Computed values

At the r2SCAN+U level, the V_Ba^× defect in Ba3Cr2O8 in C2, No. 5 (Ba-rich growth conditions, 4c site at fractional coordinates (0.21, 0.98, 0.62)) shows a Δμ_tot of -2 Bohr magnetons.

At the r2SCAN+U level, a neutral Ba vacancy in BaCo2(AsO4)2 in R-3 (Ba-rich) shows a Δμ_tot of 2 Bohr magnetons.

At the r²SCAN level, a neutral Si vacancy in Al2SiS in I-42d (Si-rich) shows a Δμ_tot of 0.0 Bohr magnetons.

According to r2SCAN+U, a neutral O vacancy in VSiO(PO4)2 in P4/ncc (site 4c at 0.25 0.25 0.45, O-rich) has a Δμ_tot of 2 Bohr magnetons.

According to r²SCAN, a neutral Si vacancy in Zn2SnSiP4 in I-4 (Si-rich) (remark: ends as P on Si's site beside a vacancy of P) has a Δμ_tot of 0.0 Bohr magnetons.

According to r2SCAN+U, the V_Cr^× defect in LaCrTeO6 in P-31c, No. 163 (under chromium-rich conditions) has a Δμ_tot of 2 Bohr magnetons.

According to r²SCAN, the V_Mg^× defect in ordered Mg0.5Hg0.5S in R3m, No. 160 (under magnesium-rich conditions) has a Δμ_tot of 0.0 Bohr magnetons.

At the r2SCAN+U level, a neutral Ti vacancy in GdTiO3 in Pnma (Ti-rich) shows a Δμ_tot of 4 Bohr magnetons.